MACE-MPA-0+D3(BJ) (machine-learned potential) predicts that Mg3CdZn4O8 [P3m1, no. 156] has a cell volume (16 atoms) of 199.9 Å³ and a volume per atom of 12.49 Å³.
r2SCAN+U predicts that LiCr3O8 [Pnnm, no. 58] has a cell volume (24 atoms) of 279.1 Å³.
DFT (PBE) predicts that GaAl [R-3m, no. 166] has a cell volume (hexagonal axes) of 105.7 Å³ and a number of formula units Z of 3.
DFT (r2SCAN) gives La3ScO6 [R-3, no. 148] a cell volume (hexagonal axes) of 991.2 Å³ and a number of formula units Z of 6.